DFT results

Formula; Symmetry; Method; Result
Si2Se; Cmcm; r2SCAN; "cell volume V (Z = 4) 283.4 Å³; volume per atom 23.62 Å³"
CaPdBi; No. 216; LDA; cell volume V (12 atoms) 289.4 Å³